Within r²SCAN, the (011) surface of Gd12YCu3O24 (P-1) (remark: may be polar) is found to have a surface formation energy of 1.07 J/m². Within r²SCAN, the (0 0 1) AgMg$_{3}$Al$_{4}$(HPO$_{4}$)$_{4}$(PO$_{4}$)$_{4}$·8H$_{2}$O surface (P1) (remark: perhaps lowered by a distortion) is found to have a surface formation energy of 0.68 J/m².